trigonal Cd₂SeS (P3m1) by BSE on r²SCAN -> S K-edge linear dichroism 0.05 Mb, BSE core-exciton binding energy of the first S K-edge peak -1.4 eV